First-principles data

MgHg5SSe5 (Cm)
functional: SevenNet-0 (machine-learned potential)
volume of the unit cell: 658.2 Å³
number of atoms in the cell: 24